F7 Mn1 Na2 Ni1 (#74) by PBE+U (remark: another spin order may be lower) => total magnetic moment per formula unit 2.00 μB
F5 O7 V4 (#5) by r2SCAN+U => total magnetic moment per formula unit 1.00 μB